| compound | space group | system | method | result |
|---|---|---|---|---|
| Y<sub>4</sub>Pt<sub>2</sub>O | P2<sub>1</sub>/m | - | DFT-r2SCAN | DOS at E<sub>F</sub> with SOC 0.76 per eV per atom; E<sub>coh</sub> with spin-orbit coupling 5.87 eV per atom |
| Mg<sub>3</sub>Cd<sub>2</sub>ZnTe<sub>6</sub> | P-4m2 | +1.5% uniaxial strain along [001] | HSE12s | calculated smallest valence-to-conduction band gap at the same k-point 2.366 eV |